zircon-type YAsO4 by PET-OMAD-S (machine-learned potential) → lowest optical phonon at the zone centre (negative if imaginary) 92.86 cm⁻¹, mean linear thermal expansion coefficient at 300 K 3.896 10⁻⁶/K, mean Grüneisen parameter at 300 K 0.646, heat capacity at constant pressure at 300 K 112.08 J/(mol K), entropy at 298.15 K 115.80 J/(mol K) [experiment: heat capacity = 120.75 J/(mol K) (single crystal, 298.15 K)]
YPtAl in #62 by PET-MAD, by thermodynamic integration → melting point by a universal potential 1828 K, heat of fusion by a universal potential 87.3 kJ/mol, change of volume on melting by a universal potential 7.1 %